MACE-MPA-0 (machine-learned potential) run on LaCuSbO [P4/nmm, No. 129] finished: conventional cell volume = 163.7 Å³, number of formula units Z = 2
r2SCAN+rVV10 run on Ba3AsP2 [P-62m, No. 189] finished: conventional cell volume = 408.5 Å³, number of atoms in the cell = 12, volume per atom = 34.04 Å³